CoPtSi<sub>4</sub> (space group R-3m) by r2SCAN (remark: metallic, and in good metals electrons carry most of the heat) -> κ<sub>e</sub> (Wiedemann–Franz, 300 K) 62 W m-1 K-1, Pugh's ratio B/G 3.33, longitudinal acoustic velocity 5.91 km s⁻¹, transverse wave speed c<sub>T</sub> 2.74 km s⁻¹, mean acoustic wave velocity 3.08 km s⁻¹, Debye temperature T<sub>D</sub> 380 K, amorphous limit of the lattice thermal conductivity 1.1 W m-1 K-1
SrZr<sub>4</sub>Se<sub>8</sub> (space group R-3m) by r2SCAN+rVV10 (remark: metallic, and in good metals electrons carry most of the heat) -> r²SCAN Wiedemann-Franz electronic thermal conductivity κ<sub>el</sub> at room temperature 6.7 W m-1 K-1, Pugh's ratio B/G 1.46, longitudinal acoustic velocity 3.84 km s⁻¹, transverse wave speed c<sub>T</sub> 2.30 km s⁻¹, mean acoustic wave velocity 2.54 km s⁻¹, Debye temperature T<sub>D</sub> 250 K, amorphous limit of the lattice thermal conductivity 0.51 W m-1 K-1
HfSiAs (space group P4/nmm) by r2SCAN (remark: metallic, and in good metals electrons carry most of the heat) -> κ<sub>e</sub> (Wiedemann–Franz, 300 K) 40 W m-1 K-1, Pugh's ratio B/G 1.52, longitudinal acoustic velocity 5.29 km s⁻¹, transverse wave speed c<sub>T</sub> 3.13 km s⁻¹, mean acoustic wave velocity 3.47 km s⁻¹, Debye temperature T<sub>D</sub> 397 K, amorphous limit of the lattice thermal conductivity 0.95 W m-1 K-1
hexagonal Laves phase WBe<sub>2</sub> by r2SCAN (remark: metallic, and in good metals electrons carry most of the heat) -> κ<sub>e</sub> (Wiedemann–Franz, 300 K) 21 W m-1 K-1, Pugh's ratio B/G 1.23, longitudinal acoustic velocity 6.65 km s⁻¹, transverse wave speed c<sub>T</sub> 4.15 km s⁻¹, mean acoustic wave velocity 4.58 km s⁻¹, Debye temperature T<sub>D</sub> 624 K, amorphous limit of the lattice thermal conductivity 1.7 W m-1 K-1
La<sub>2</sub>PtAl<sub>3</sub> (space group R-3m) by r2SCAN (remark: metallic, and in good metals electrons carry most of the heat) -> κ<sub>e</sub> (Wiedemann–Franz, 300 K) 23 W m-1 K-1, Pugh's ratio B/G 1.98, longitudinal acoustic velocity 4.51 km s⁻¹, transverse wave speed c<sub>T</sub> 2.48 km s⁻¹, mean acoustic wave velocity 2.76 km s⁻¹, Debye temperature T<sub>D</sub> 297 K, amorphous limit of the lattice thermal conductivity 0.69 W m-1 K-1
TaVSi (space group Pnma) by r2SCAN (remark: metallic, and in good metals electrons carry most of the heat) -> κ<sub>e</sub> (Wiedemann–Franz, 300 K) 29 W m-1 K-1, Pugh's ratio B/G 1.69, longitudinal acoustic velocity 6.31 km s⁻¹, transverse wave speed c<sub>T</sub> 3.63 km s⁻¹, mean acoustic wave velocity 4.03 km s⁻¹, Debye temperature T<sub>D</sub> 492 K, amorphous limit of the lattice thermal conductivity 1.3 W m-1 K-1
Mg5GaSn (space group P4/mmm) by r2SCAN (remark: metallic, and in good metals electrons carry most of the heat) -> κ<sub>e</sub> at room temperature (Wiedemann–Franz, PBEsol) 43 W m-1 K-1, Pugh's ratio B/G 2.04, longitudinal acoustic velocity 4.85 km s⁻¹, transverse wave speed c<sub>T</sub> 2.64 km s⁻¹, mean acoustic wave velocity 2.95 km s⁻¹, Debye temperature T<sub>D</sub> 313 K, amorphous limit of the lattice thermal conductivity 0.72 W m-1 K-1
Zr<sub>2</sub>GaN (space group R3m) by r2SCAN (remark: metallic, and in good metals electrons carry most of the heat) -> κ<sub>e</sub> (Wiedemann–Franz, 300 K) 22 W m-1 K-1, Pugh's ratio B/G 1.57, longitudinal acoustic velocity 6.41 km s⁻¹, transverse wave speed c<sub>T</sub> 3.76 km s⁻¹, mean acoustic wave velocity 4.17 km s⁻¹, Debye temperature T<sub>D</sub> 491 K, amorphous limit of the lattice thermal conductivity 1.2 W m-1 K-1